First-principles data

| Crystal | Space group | Theory | Powder d [pm/V] | Largest d with pump and harmonic polarised alike [pm/V] | Miller ratio [pm/V] |
|---|---|---|---|---|---|
| Sr2GaSbS5 | Cmc21 | r²SCAN | 7.19 | 9.90 | 0.047 |
| TlZnPO4 | P21 | r²SCAN | 1.27 | 2.62 | 0.108 |